crystal & space group & functional & result \\
\hline
SrCoMgGa$_2$ intermetallic & No. 123 & LDA & volume of the conventional unit cell 97.97 Å³; number of formula units Z 1; volume per atom 19.59 Å³ \\
ScSeF & No. 186 & r2SCAN & volume of the conventional unit cell (Z = 2) 106.7 Å³ \\
cobalt lead germanide (Co$_2$PbGe$_2$) & No. 164 & LDA & unit cell volume 76.58 Å³; number of formula units Z 1 \\
Pd3InSnBi & R3 & PBEsol & cell volume V (hexagonal axes) 362.3 Å³; number of formula units Z 3; volume per atom 20.13 Å³ \\
hafnium zirconium lead oxide (HfZr$_2$PbO$_8$) & No. 121 & r2SCAN & conventional cell volume 280.2 Å³; number of atoms in the cell 24; volume per atom 11.68 Å³ \\
B3 BeSe & - & PBE0 & unit cell volume 136.7 Å³; number of formula units Z 4; volume per atom 17.09 Å³ \\
IrRh2NiAl4 & Pmm2 & PBEsol & cell volume (Z = 1) 103.5 Å³; volume per atom 12.93 Å³ \\
ordered In$_{0.25}$Al$_{0.75}$Sb$_{0.25}$As$_{0.75}$ & No. 6 & PBEsol & volume of the conventional unit cell 204.6 Å³; number of atoms in the cell 8 \\
luzonite-type InGa$_3$As$_4$ & - & PBEsol+D3 & conventional cell volume 191.7 Å³; number of formula units Z 1 \\
ordered K$_{0.5}$Na$_{0.5}$CuF$_3$ & No. 10 & r2SCAN & volume of the unit cell 127.7 Å³; number of atoms in the cell 10; volume per atom 12.77 Å³ \\
rubidium chromium molybdenum fluoride (Rb$_2$CrMoF$_6$) & No. 225 & PBE & unit cell volume 678.0 Å³; number of atoms in the cell 40 \\
lanthanum lutetium oxide (LaLuO$_3$) & No. 62 & MACE-MPA-0 (machine-learned potential) & volume of the conventional unit cell (20 atoms) 292.5 Å³ \\
BaPdAgSnGe & No. 44 & HSEsol & unit cell volume (Z = 2) 231.0 Å³; volume per atom 23.10 Å³ \\
rubidium praseodymium niobium oxide (RbPrNb$_2$O$_7$) & No. 74 & r2SCAN & unit cell volume (44 atoms) 667.0 Å³; volume per atom 15.16 Å³ \\
ZrTaZn & Imma & r2SCAN & volume of the unit cell 223.8 Å³; number of formula units Z 4 \\
Ba2SrTeS2 & Cm & PET-OMat-S (machine-learned potential) & unit cell volume 843.0 Å³; number of formula units Z 4 \\